We ran DFT-r2SCAN on Cs2S2O6 (space group P63mc) and found that its vib. free energy (50 K) is 76 meV/atom, its vib. free energy (100 K) is 72 meV/atom, its vib. free energy (200 K) is 53 meV/atom, its vib. free energy (298 K) is 27 meV/atom, its vib. free energy (600 K) is -85 meV/atom and its vib. free energy (1000 K) is -287 meV/atom.

We ran DFT-r2SCAN on Ca2Ga2Si (space group C2/m) and found that its maximum ρλ over the transport axes is 137 ×10⁻¹⁶ Ω m².

When zinc-blende copper(I) chloride(100) surface is calculated with DFT-r2SCAN, the E_surf is 0.11 J m⁻².

We ran DFT-r2SCAN on LaPd8In2 (space group C2/m) and found that its EFG Vzz (La) is -3.95 ×10²¹ V/m², its La quadrupolar asymmetry parameter ηQ is 0.44, its magnitude of the La quadrupole coupling constant is 19.7 MHz, its position of the highest-frequency peak in the lanthanum NQR spectrum is 4.14 MHz, its EFG Vzz (In) is -5.52 ×10²¹ V/m² and its In quadrupolar asymmetry parameter ηQ is 0.53.

We ran r2SCAN with spin–orbit coupling on electrons in the conduction band of AgCu2PS4 (space group Pmn21) and found that its (PF/τ)_max (300 K) is 12 ×10¹⁰ W/(m K² s), its (PF/τ)_max (600 K) is 26 ×10¹⁰ W/(m K² s) and its (PF/τ)_max (900 K) is 33 ×10¹⁰ W/(m K² s).

When a neutral vacant Mo site in MoPd2 (space group I4/mmm) (27 atoms per supercell) is calculated with PBEsol+DMFT, the long-time d-shell moment in the paramagnet (maximum over sites) is 0.201 μ_B and the instantaneous d-shell moment (maximum over sites) is 1.833 μ_B.

When a C15 YRh2 (100)/hexagonal GaN (11-20) junction is calculated with r2SCAN+rVV10, the minimum atom–atom distance between film and substrate is 2.13 angstrom and the interface dipole is -0.433 eV.

When a bcc V (100)/cubic CaS (100) junction is calculated with r2SCAN+rVV10, the minimum atom–atom distance between film and substrate is 2.51 angstrom and the interface dipole is 1.62 eV.

When SbAs3Te6 (space group P21/m) is calculated with HSEsol, the calculated band gap is 0.64 eV.

We ran optB86b-vdW on C15 NbCr2 (space group Fd-3m) and found that its C33 is 307 GPa, its C44 is 65.7 GPa and its C66 is 65.7 GPa.

We ran DFT-r2SCAN on V2Ni5Pt2 (space group P-1) and found that its partial DOS of V 3d states at EF per eV and V atom is 1.22, its partial DOS of Ni 3d states at EF per eV and Ni atom is 0.80 and its partial DOS of Pt 5d states at EF per eV and Pt atom is 0.39.

We ran TPSS on CrGeO4 (space group P-421m) (in the unit cell of MoGeO4) and found that its net spin moment is 0.33 Bohr magnetons per atom.